Q: What does PET-OMat-S (machine-learned potential) give for TiFe (space group Pm-3m)?
A: The unit-cell volume is 25.77 Å³ and the number of atoms in the cell is 2.